With PBEsol, we obtain for a (100) slab of CuGa2Sc2 in P4/mbm, tetragonal (film 6.4 angstroms in thickness) a work function of 3.44 eV.

Calculations on a (112) slab of CeIn5Rh in P4/mmm, tetragonal with r²SCAN yield a work function of 4.00 eV.